Crystal, Space group, Functional, Longitudinal wave velocity of the polycrystalline aggregate [km/s], Transverse wave speed cT in a polycrystalline solid [km/s], Elastic-constant Debye temperature TD [K]
Mo3Ti5, #229, EAM (force field), 6.138, 3.257, 423.9